DFT results

orthorhombic Ca<sub>2</sub>Se<sub>4</sub>Si (space group No. 70) / HSEsol / cell volume V (Z = 8): 1527 Å³